Calculated properties

Ti5C4O in C2/m, #12 by DFT-r2SCAN -> absorption cross section per particle volume (C_abs/V) for a small sphere immersed in water, 400 to 700 nm 11 μm²/μm³, absorption cross section per particle volume (C_abs/V) for a small sphere immersed in water, 700 to 1350 nm 10 μm²/μm³
Sr7Mg in Fm-3m by DFT-r2SCAN -> calculated density 2.55 g/cm³
ZnO, diffusion of interstitial sulfur, net charge 0 by RPA+ on HSE06's orbitals (remark: this method missed its lab check) -> Em (3D) 0.82 eV
Ge2P2S6 in Pc, #7, substitutional arsenic on the sulfur site, 2a (0.2, 0.07, 0.34) by DFT-HSE06 (remark: further charges may be stable) -> (+2/+1) level relative to the valence band maximum 0.25 eV, (+2/+1) level's depth below the conduction band minimum 2.64 eV, (+1/−1) level relative to the valence band maximum 0.94 eV, (+1/−1) level's depth below the conduction band minimum 1.95 eV
C6H8O2 in C2/m by r²SCAN+rVV10 -> hole effective mass at 5° from the c axis 4.3 mₑ, b-axis hole mass mh,b 17 mₑ
TiZn2Si in P4/mmm, #123, under biaxial strain of +2% in the (001) plane, other dimensions fixed by DFT-r2SCAN -> lowest optical phonon frequency at Γ (imaginary shown as negative) 147.3 1/cm
Sr3Ga4 in Immm, #71 by GAM (remark: doubtful: it includes the strain energy of another functional's geometry) -> heat of formation -0.15 eV atom⁻¹
Zr(S0.7435O0.2565)2 in P-3m1, #164, random substitutional alloy by DFT-HSE06 -> theoretical electronic band gap 2.20 eV
Cd3O2F2 in P21/c, #14 by DFT-r2SCAN -> average Bader charge of Cd 1.33 e, average Bader charge of O -1.20 e, average Bader charge of F -0.79 e
C15H17AuBrN5 in P-1, #2 by r²SCAN+SOC -> VB spin splitting 0.00 meV, α (VB spin splitting) 0.00 eV Å, SOC-induced conduction-band spin splitting 0.00 meV, linear spin-splitting coefficient of the conduction band 0.00 eV Å
BaPuO3 in Pnma by DFT-HSE06 -> theoretical Eg^dir 2.56 eV
ordered In0.5GaAl0.5O3 in R-3, #148, under biaxial strain of -0.75% in the (0001) plane by r²SCAN+D3(BJ)-ATM -> static dielectric constant κ 12.6